DFT results

With MS2, we obtain for half-Heusler YNiBi a cell volume V (Z = 4) of 263.0 Å³.
With MACE-MPA-0 (machine-learned potential), we obtain for CoPdS$_{2}$ (P$\bar{6}$m2) a conventional cell volume (Z = 1) of 60.75 Å³.
With PBE, we obtain for SiF$_{4}$ (I$\bar{4}$3m) a volume of the unit cell of 196.5 Å³ and a number of atoms in the cell of 10.
With MACE-MPA-0 (machine-learned potential), we obtain for Y2Ni2AlGa3 (Cm) a cell volume V of 279.8 Å³, a number of atoms in the cell of 16 and a volume per atom of 17.49 Å³.
With r2SCAN, we obtain for HfIrAu$_{2}$ (P4/mmm) a volume of the unit cell of 68.02 Å³ and a number of atoms in the cell of 4.
With r2SCAN, we obtain for CeSm$_{5}$N$_{6}$ (C2/m) a volume of the unit cell of 384.7 Å³, a number of formula units Z of 2 and a volume per atom of 16.03 Å³.
Calculations on Rb3GeS3 (C2/m) with r²SCAN+rVV10 yield a cell volume (28 atoms) of 856.8 Å³.
Calculations on Ti$_{2}$TaNbNi$_{4}$Al$_{8}$ (Fmm2) with PBE yield a unit cell volume of 938.5 Å³, a number of atoms in the cell of 64 and a volume per atom of 14.66 Å³.
With r²SCAN-L, we obtain for VTa$_{2}$B$_{2}$ (P4/mbm) a cell volume (10 atoms) of 116.9 Å³.
Calculations on Re$_{8}$CuAl$_{5}$ (P4mm) with r2SCAN yield a cell volume V (Z = 1) of 196.8 Å³.
Calculations on Sn$_{6}$STe$_{5}$ (P$\bar{3}$m1) with r²SCAN+rVV10+SOC yield a unit-cell volume of 363.0 Å³ and a number of atoms in the cell of 12.
With LDA, we obtain for Ca2Pb (Pnma) (remark: doubtful: it relaxed to a cell whose proportions differ from the given one's by over 8%) a conventional cell volume (Z = 4) of 353.9 Å³ and a volume per atom of 29.50 Å³.